crystal & symmetry & case & functional & remark & result \\
\hline
PbSnO$_{3}$/K$_{0.5}$Ag$_{0.5}$Ta$_{0.75}$Nb$_{0.25}$O$_{3}$ heterojunction, pseudomorphic on PbSnO$_{3}$(001) & - & - & a dielectric-dependent hybrid + SOC & - & valence band step from K$_{0.5}$Ag$_{0.5}$Ta$_{0.75}$Nb$_{0.25}$O$_{3}$ to PbSnO$_{3}$ 0.297 eV; theoretical band gap E$_{g}$ of PbSnO$_{3}$ 3.003 eV; theoretical band gap E$_{g}$ of K$_{0.5}$Ag$_{0.5}$Ta$_{0.75}$Nb$_{0.25}$O$_{3}$ 3.153 eV \\
Sc$_{4}$IrGa$_{3}$ & #25 & - & DFT-r2SCAN & - & volume-specific absorption cross-section σ$_{abs}$/V of a small sphere in H₂O (400–700 nm) 18 μm²/μm³; volume-specific absorption cross-section σ$_{abs}$/V of a small sphere in H₂O (700–1350 nm) 5.4 μm²/μm³ \\
Fr$_{4}$BiBr & #15 & - & r²SCAN+rVV10 & - & shortest Fr–Br bond length 3.70 Å; shortest Fr–Bi bond length 3.91 Å \\
Al$_{3}$Co/ZrO$_{2}$ stack & - & - & DFT-r2SCAN & a learned potential made the glass; this method failed a lab check: effective work function on HfO₂ & WF_eff 3.65 eV \\
La$_{2}$Ir$_{3}$PtAl$_{4}$ & #115 & - & DFT-r2SCAN & - & (ρλ)_max (worst transport axis) 21.4 ×10⁻¹⁶ Ω m² \\
Ag$_{6}$AuZn & #38 & - & DFT-r2SCAN & - & bare conduction-electron plasma energy E$_{p}$ 7.87 eV; minimum unscreened plasma energy over polarizations 7.56 eV; plasmonic FOM (−Re ε/Im ε) at 633 nm 3.6; fraction of incident sunlight absorbed by an opaque specimen 13 %; visible light transmission (VLT) through a 10 nm film 43 %; hyperbolic spectral bandwidth Δ(ħω) 0.00 eV \\
Sr$_{2}$CdBiSb & #36 & - & r²SCAN+rVV10 & - & ΔE(VB1–VB2) 0.01 eV \\
orthorhombic Ca2Si & Pnma & interstitial Si, in the growth that favours it most & r²SCAN with HSE06 band edges & - & ΔH$_{f}$ (E$_{F}$ = E$_{VBM}$ + E$_{g}$/2) 2.06 eV \\